Calculations on Ag2TiV2Te6 [C2/m] with r²SCAN+rVV10 yield a resistivity times mean free path along worst axis of 171 ×10⁻¹⁶ Ω m² and a spin polarisation of current of -61 %.

With DFT (r2SCAN), we obtain for RhAuBi2 [P-3m1, no. 164] a resistivity times mean free path along worst axis of 17.4 ×10⁻¹⁶ Ω m².

Calculations on TaMo2Cr [P4mm, no. 99] with DFT (r2SCAN) yield a resistivity times mean free path along worst axis of 12.6 ×10⁻¹⁶ Ω m².

With DFT (r2SCAN), we obtain for Ca2RhAg [P4/mmm, no. 123] a resistivity times mean free path along worst axis of 20.4 ×10⁻¹⁶ Ω m².

With DFT (r2SCAN), we obtain for Ca3IrCu [Pmmn] a resistivity times mean free path along worst axis of 42.6 ×10⁻¹⁶ Ω m².

With DFT (r2SCAN), we obtain for Sr3NiIn3 [C2/m, no. 12] a resistivity times mean free path along worst axis of 77.3 ×10⁻¹⁶ Ω m².

Calculations on YTaB4 [P6/mmm, no. 191] with DFT (r2SCAN) yield a resistivity times mean free path along worst axis of 28.9 ×10⁻¹⁶ Ω m².

Calculations on Rh2ZrSn [Pmmn, no. 59] with DFT (r2SCAN) yield a resistivity times mean free path along worst axis of 55.1 ×10⁻¹⁶ Ω m².

With r²SCAN+rVV10, we obtain for Ca2InSbAs [P21/m, no. 11] a resistivity times mean free path along worst axis of 866 ×10⁻¹⁶ Ω m².

Calculations on PtAu2Zn7 [P3m1] with DFT (r2SCAN) yield a resistivity times mean free path along worst axis of 15.1 ×10⁻¹⁶ Ω m².

With DFT (r2SCAN), we obtain for Pt8SiB2 [C2/m, no. 12] a resistivity times mean free path along worst axis of 18.1 ×10⁻¹⁶ Ω m².

Calculations on PtAu4 [Cmmm, no. 65] with DFT (r2SCAN) yield a resistivity times mean free path along worst axis of 12.8 ×10⁻¹⁶ Ω m².

With DFT (r2SCAN), we obtain for VNi3Zn2 [P4/mmm, no. 123] a resistivity times mean free path along worst axis of 9.79 ×10⁻¹⁶ Ω m².

With DFT (r2SCAN), we obtain for ScRhPtGa [I-4m2, no. 119] a resistivity times mean free path along worst axis of 54.8 ×10⁻¹⁶ Ω m².

Calculations on La6PaO12 [R-3, no. 148] with DFT (r2SCAN) yield a resistivity times mean free path along worst axis of 240 ×10⁻¹⁶ Ω m² and a spin polarisation of current of -100 %.

Calculations on TiNi6Al5 [Immm, no. 71] with DFT (r2SCAN) yield a resistivity times mean free path along worst axis of 17.0 ×10⁻¹⁶ Ω m².